First-principles data

monoclinic ZnNbF6 in C2/m, #12 by DFT-r2SCAN -> net magnetic moment 1.00 μB per formula unit
monoclinic TlBi4In7S18 in Pm, #6 by DFT-r2SCAN -> net magnetic moment 0.00 μB per formula unit
orthorhombic Na5BO4 in I222, #23 by DFT-r2SCAN -> net magnetic moment 0.00 μB per formula unit
Fe2CoNiB4 in Pm by vdW-DF (remark: another spin order may be lower) -> net magnetic moment 1.38 μB per formula unit
orthorhombic Cs2TeS3 in Pnma, #62 by r2SCANh -> net magnetic moment 0.00 μB per formula unit
Ta2MnS2Se4 in P3m1 by r2SCAN+rVV10 (remark: doubtful: the cells may be in different spin or electronic states, so their differences needn't come from the stated change; another spin order may be lower) -> net magnetic moment 4.49 μB per formula unit
orthorhombic Cs2RhH5 in Cmcm, #63 by DFT-r2SCAN -> net magnetic moment 0.00 μB per formula unit
monoclinic Mg2Nb2VO8 in C2/c, #15 by DFT-r2SCAN -> net magnetic moment 0.00 μB per formula unit
tetragonal TiOF2 in P4/mmm, #123 by DFT-r2SCAN -> net magnetic moment 0.00 μB per formula unit
tetragonal Mg2Ti3N5 in I4_1/a, #88 by DFT-r2SCAN -> net magnetic moment 0.00 μB per formula unit
half-Heusler LiZnP by r2SCAN+rVV10 -> net magnetic moment 0.00 μB per formula unit
trigonal CrMnPSb in P3m1, #156 by DFT-PBEsol (remark: another spin order may be lower) -> net magnetic moment 4.45 μB per formula unit
La2Au3Ga5 in P4mm by DFT-r2SCAN -> net magnetic moment 0.00 μB per formula unit
cubic Cs3SbBr6 in Fm-3m, #225 by r2SCAN+rVV10 -> net magnetic moment 0.00 μB per formula unit
rhombohedral ZnMnF6 in R-3, #148 by DFT-PBEsol -> net magnetic moment 3.00 μB per formula unit
tetragonal Dy2NiCu3Si4 in P-4m2, #115 by DFT-r2SCAN (remark: 4f moments left out) -> net magnetic moment 0.00 μB per formula unit
spinel MnFe2O4 in Fd-3m by r2SCAN+U -> net magnetic moment 5.00 μB per formula unit
Co2As in Amm2 by DFT-r2SCAN -> net magnetic moment 0.00 μB per formula unit
monoclinic NpSe2Br2 in C2/m, #12 by r2SCAN+rVV10 -> net magnetic moment 0.00 μB per formula unit
trigonal RhSi2O(PO4)3 in P321, #150 by DFT-r2SCAN -> net magnetic moment 0.00 μB per formula unit
cubic MnPd2In in Fm-3m, #225 by DFT-PBEsol -> net magnetic moment 4.15 μB per formula unit
orthorhombic Cs12Ag5BiCuV5Te24 in F222, #22 by r2SCAN+rVV10 -> net magnetic moment 0.00 μB per formula unit
tetragonal BaTh3RuS3 in P4/mmm, #123 by r2SCAN+rVV10 -> net magnetic moment 0.00 μB per formula unit
trigonal ZnMoO4 in P3_121, #152 by r2SCAN+D4 -> net magnetic moment 0.00 μB per formula unit
tetragonal CrFeZnIn in P4mm, #99 by DFT-PBE (remark: another spin order may be lower) -> net magnetic moment 5.31 μB per formula unit
tetragonal RbZn4P3 in P4/mmm, #123 by r2SCANh -> net magnetic moment 0.00 μB per formula unit
orthorhombic TlAgTe in Pnma, #62 by r2SCAN+rVV10 -> net magnetic moment 0.00 μB per formula unit
monoclinic Mn(HCO3)2 in P2_1/c, #14 by r2SCAN+U+rVV10 -> net magnetic moment 0.00 μB per formula unit
Tl2Sr2CaCu2O8 in I4/mmm by DFT-r2SCAN -> net magnetic moment 0.00 μB per formula unit
NaCuNiF6 in P-31c by r2SCAN+U -> net magnetic moment 0.00 μB per formula unit
hexagonal LiI in P6_3mc, #186 by DFT-r2SCAN -> net magnetic moment 0.00 μB per formula unit
CaPdSi in P21/c by DFT-r2SCAN -> net magnetic moment 0.00 μB per formula unit